{"compound": "monoclinic La2Ni3Ga2 intermetallic", "space_group": "#11", "method": "r²SCAN", "density of states within about 0.4 eV of the Fermi level [states/eV per atom]": 0.654}